Simulation summary

r2SCAN+rVV10 with HSE06 band edges gives lead at the thallium position in LiSTl (#129) (in the growth that favours it most) a formation energy in the +1 charge state with the Fermi level at the valence band maximum of -0.73 eV, a formation energy in the 0 charge state with the Fermi level at the valence band maximum of 0.78 eV and a formation energy in the -1 charge state with the Fermi level at the valence band maximum of 2.73 eV.

r2SCAN + SOC predicts that CaGa<sub>2</sub>O<sub>7</sub>Sb<sub>2</sub> (#155) has a VB spin splitting of 0.00 meV and a magnitude of the conduction-band spin splitting of 4 meV.

DFT (r2SCAN) gives Al<sub>3</sub>Hf<sub>2</sub> (#43) an electronic density of states near the Fermi level (within about 0.4 eV) of 0.473 states/eV per atom.

DFT (r2SCAN) gives AlC<sub>2</sub>SiV<sub>4</sub> (#187) a free-carrier plasma frequency of 3.87 eV, a square root of the mean-square Fermi velocity of 3.89 ×10⁵ m/s, a bulk resistivity × electron mean free path of 14.2 ×10⁻¹⁶ Ω m², a smallest intraband plasma frequency of 1.44 eV, a max. plasma freq. of 4.62 eV and a product of resistivity and electron mean free path along the most favourable axis of 10.3 ×10⁻¹⁶ Ω m².